When C5Cl5 (space group Cm) is calculated with r2SCAN+rVV10, the lattice energy is 77.8 kJ mol⁻¹.